Computed values

We ran DFT-r2SCAN on tetragonal Pd5TlSi in #123 and found that its average formation energy E_f for a vacancy set is 0.97 eV. We ran DFT-r2SCAN on rhombohedral V3Fe3Si2 in #155 and found that its average formation energy E_f for a vacancy set is 1.80 eV.